formula, space group, experiment, method, ΔEf [eV/atom]
orthorhombic PbCu(AsO₄)(OH), No. 62, -, DFT-r2SCAN, -1.23
monoclinic ordered Ta₀.₅Nb₀.₅As₂, No. 8, -, DFT-PBEsol, -0.56
cubic intermetallic CaAg₃, No. 221, -, DFT-PBEsol, -0.12
orthorhombic copper cobalt oxide Cu₃Co₃O₈, No. 20, -, DFT-r2SCAN, -1.02
orthorhombic Sr(OCN)₂, No. 43, -, DFT-PBE, -1.14
tetragonal lead thorium fluoride PbThF₆, No. 141, -, r2SCAN+rVV10, -3.71
Ba2Pt4Sb2S, P-3m1, -, DFT-PBEsol, -0.89
Cs2AgAu, R-3m, -, DFT-PBE, -0.11
cubic sodium strontium cobalt hydride NaSrCoH₆, No. 216, -, DFT-r2SCAN, -0.48
orthorhombic molybdenum cobalt boride Mo₂CoB₄, No. 71, -, DFT-r2SCAN, -0.22
BaAu2O4, I41/a, -, r2SCAN+rVV10, -1.26
hexagonal mercury tantalum sulfide HgTaS₂, No. 194, -, r2SCAN+rVV10, -0.90
tetragonal intermetallic TaRhCoAl, No. 99, -, DFT-PBE, -0.58
tetragonal intermetallic Pt₄Ag₄Hg, No. 139, -, DFT-r2SCAN, -0.02
monoclinic SrB₂O₄ (strontium metaborate), No. 5, -, DFT-PBE, -2.71
B2 NaCl, Pm-3m, "NaCl (cubic, Fm-3m): formation enthalpy = -411.3 kJ/mol, or -2.131 eV/atom (298 K)", r2SCAN+rVV10, -1.99